Simulation summary

Calculations on Co1 Sn1 Y1 in P-62m, hexagonal with r2SCAN yield an energy above hull of 133 meV/atom, a cohesive energy of 4.47 eV/atom, a states at Fermi level of 0.46 per eV per atom, an unenhanced Sommerfeld coefficient of 3.27 mJ/(mol K²), a density of 7.31 g/cm³ and a formation energy with spin-orbit coupling of -0.436 eV/atom.
With r2SCAN, we obtain for Ca6 Mg6 Sr1 in Immm, orthorhombic an energy above hull of 54 meV/atom, a cohesive energy of 1.93 eV/atom, a states at Fermi level of 0.80 per eV per atom, an unenhanced Sommerfeld coefficient of 24.7 mJ/(mol K²) and a density of 1.79 g/cm³.
Calculations on Ni1 Rh2 Zn4 in I4/mmm, tetragonal with r2SCAN yield an energy above hull of 30 meV/atom, a cohesive energy of 3.42 eV/atom, a states at Fermi level of 0.17 per eV per atom, an unenhanced Sommerfeld coefficient of 2.80 mJ/(mol K²) and a density of 8.83 g/cm³.
Calculations on Mg1 Zn8 in I4/mmm, tetragonal with r2SCAN yield an energy above hull of 65 meV/atom, a cohesive energy of 1.49 eV/atom, a states at Fermi level of 0.28 per eV per atom, an unenhanced Sommerfeld coefficient of 5.94 mJ/(mol K²) and a density of 6.80 g/cm³.
With r2SCAN, we obtain for Mg1 Sr12 Zn6 in Im-3, cubic an energy above hull of 21 meV/atom, a cohesive energy of 1.80 eV/atom, a states at Fermi level of 0.63 per eV per atom, an unenhanced Sommerfeld coefficient of 28.3 mJ/(mol K²) and a density of 3.32 g/cm³.
With r2SCAN, we obtain for Cu2 Ge4 Nb1 Zr1 in P4mm, tetragonal an energy above hull of 0.0 meV/atom, a cohesive energy of 4.83 eV/atom, a states at Fermi level of 0.18 per eV per atom, an unenhanced Sommerfeld coefficient of 3.44 mJ/(mol K²) and a density of 7.91 g/cm³.
Calculations on Nb5 Te8 in P312, trigonal with r2SCAN+rVV10 yield an energy above hull of 20 meV/atom, a cohesive energy of 4.68 eV/atom, a states at Fermi level of 0.31 per eV per atom, an unenhanced Sommerfeld coefficient of 9.4 mJ/(mol K²), a density of 7.35 g/cm³ and a formation energy with spin-orbit coupling of -0.528 eV/atom.
With r2SCAN, we obtain for Li2PtSi3 in P63/mmc an energy above hull of 0.0 meV/atom, a cohesive energy of 4.33 eV/atom, a states at Fermi level of 0.03 per eV per atom, an unenhanced Sommerfeld coefficient of 0.48 mJ/(mol K²), a density of 5.64 g/cm³ and a formation energy with spin-orbit coupling of -0.522 eV/atom.
With r2SCAN, we obtain for As1 Mn1 V1 in P4/nmm, tetragonal an energy above hull of 0.0 meV/atom, a cohesive energy of 4.09 eV/atom, a states at Fermi level of 0.39 per eV per atom, an unenhanced Sommerfeld coefficient of 2.79 mJ/(mol K²) and a density of 6.70 g/cm³.
With r2SCAN, we obtain for BaPd5Ge3 in Cmcm an energy above hull of 0.0 meV/atom, a cohesive energy of 4.45 eV/atom, a states at Fermi level of 0.40 per eV per atom, an unenhanced Sommerfeld coefficient of 8.46 mJ/(mol K²) and a density of 8.70 g/cm³.
Calculations on Ta1 Te2 in R-3m, rhombohedral with r2SCAN+rVV10 yield an energy above hull of 41 meV/atom, a cohesive energy of 4.84 eV/atom, a states at Fermi level of 0.63 per eV per atom, an unenhanced Sommerfeld coefficient of 4.47 mJ/(mol K²), a density of 8.75 g/cm³ and a formation energy with spin-orbit coupling of -0.381 eV/atom. In the lab, Ta1 Te2 (R-3m) shows a density of 9.4 g/cm³ (rhombohedral).
With r2SCAN, we obtain for Au1 Ni1 Zn1 in P21/m, monoclinic an energy above hull of 36 meV/atom, a cohesive energy of 3.33 eV/atom, a states at Fermi level of 0.42 per eV per atom, an unenhanced Sommerfeld coefficient of 3.00 mJ/(mol K²), a density of 12.84 g/cm³ and a formation energy with spin-orbit coupling of -0.156 eV/atom.
Calculations on Ag8Zn4In in C2/m with r2SCAN yield an energy above hull of 30 meV/atom, a cohesive energy of 2.42 eV/atom, a states at Fermi level of 0.24 per eV per atom, an unenhanced Sommerfeld coefficient of 7.4 mJ/(mol K²) and a density of 9.51 g/cm³.
With r2SCAN, we obtain for Ba6 Bi1 Ge2 in Immm, orthorhombic an energy above hull of 73 meV/atom, a cohesive energy of 3.17 eV/atom, a states at Fermi level of 0.26 per eV per atom, an unenhanced Sommerfeld coefficient of 5.58 mJ/(mol K²), a density of 5.13 g/cm³ and a formation energy with spin-orbit coupling of -0.687 eV/atom.
With r2SCAN, we obtain for Ca2ZrPd9 in P4/mmm an energy above hull of 22 meV/atom, a cohesive energy of 4.54 eV/atom, a states at Fermi level of 0.51 per eV per atom, an unenhanced Sommerfeld coefficient of 14.3 mJ/(mol K²) and a density of 9.34 g/cm³.
Calculations on Ni2Pd in Pnma with r2SCAN yield an energy above hull of 77 meV/atom, a cohesive energy of 4.40 eV/atom, a states at Fermi level of 1.04 per eV per atom, an unenhanced Sommerfeld coefficient of 7.32 mJ/(mol K²) and a density of 10.18 g/cm³.
With r2SCAN, we obtain for O1 Sc4 Sn1 in C2/c, monoclinic an energy above hull of 111 meV/atom, a cohesive energy of 5.00 eV/atom, a states at Fermi level of 0.38 per eV per atom, an unenhanced Sommerfeld coefficient of 5.40 mJ/(mol K²), a density of 4.49 g/cm³ and a formation energy with spin-orbit coupling of -1.300 eV/atom.
Calculations on Ag3 Ba1 Si2 in C2/m, monoclinic with r2SCAN yield an energy above hull of 92 meV/atom, a cohesive energy of 3.50 eV/atom, a states at Fermi level of 0.48 per eV per atom, an unenhanced Sommerfeld coefficient of 6.84 mJ/(mol K²) and a density of 6.66 g/cm³.
With r2SCAN, we obtain for LaZn13 in Fm-3c an energy above hull of 0.0 meV/atom, a cohesive energy of 1.90 eV/atom, a states at Fermi level of 0.25 per eV per atom, an unenhanced Sommerfeld coefficient of 8.3 mJ/(mol K²) and a density of 7.51 g/cm³.
With r2SCAN, we obtain for Cu5 Ga7 Sc1 in Imm2, orthorhombic an energy above hull of 31 meV/atom, a cohesive energy of 3.57 eV/atom, a states at Fermi level of 0.24 per eV per atom, an unenhanced Sommerfeld coefficient of 7.5 mJ/(mol K²) and a density of 7.57 g/cm³.
Calculations on Au3 Rh2 Zn4 in P-3m1, trigonal with r2SCAN yield an energy above hull of 59 meV/atom, a cohesive energy of 3.31 eV/atom, a states at Fermi level of 0.23 per eV per atom, an unenhanced Sommerfeld coefficient of 4.95 mJ/(mol K²), a density of 13.25 g/cm³ and a formation energy with spin-orbit coupling of -0.312 eV/atom.
Calculations on O6 Pb1 Tc2 in R-3m, rhombohedral with r2SCAN yield an energy above hull of 10 meV/atom, a cohesive energy of 5.16 eV/atom, a states at Fermi level of 0.19 per eV per atom, an unenhanced Sommerfeld coefficient of 4.14 mJ/(mol K²), a density of 7.24 g/cm³ and a formation energy with spin-orbit coupling of -1.532 eV/atom.
Calculations on Cr1 P1 Ti1 in Pnma, orthorhombic with r2SCAN yield an energy above hull of 0.0 meV/atom, a cohesive energy of 4.80 eV/atom, a states at Fermi level of 0.27 per eV per atom, an unenhanced Sommerfeld coefficient of 1.92 mJ/(mol K²) and a density of 5.42 g/cm³.
With r2SCAN, we obtain for Ag1 O4 Pu1 in Cmmm, orthorhombic an energy above hull of 50 meV/atom, a cohesive energy of 4.71 eV/atom, a states at Fermi level of 0.10 per eV per atom, an unenhanced Sommerfeld coefficient of 1.38 mJ/(mol K²), a density of 8.17 g/cm³ and a formation energy with spin-orbit coupling of -1.873 eV/atom.